First-principles data

AgTeI (P4122); r2SCAN+rVV10; volume of the unit cell 403.6 Å³; number of atoms in the cell 12; volume per atom 33.63 Å³
ScAuAl (P-62c); r2SCAN+rVV10; cell volume 328.0 Å³; number of formula units Z 6
Al₂Ga₂S₅Se (Pmc2₁, no. 26); optB86b-vdW; cell volume 404.8 Å³; number of formula units Z 2; volume per atom 20.24 Å³
RhSn₂ (Fm-3m, no. 225); r2SCAN; volume of the conventional unit cell 255.5 Å³; number of formula units Z 4; volume per atom 21.29 Å³